Computed values

Q: What does r2SCAN+rVV10 give for TaPdTe5 (Cmcm)?
A: The total spin moment is 0.00 μB/formula unit.

Task: estimate the DFT (r2SCAN) result for orthorhombic Zn2ZrTi3O10 (Pbcm, orthorhombic).
Answer: total spin moment 0.00 μB/formula unit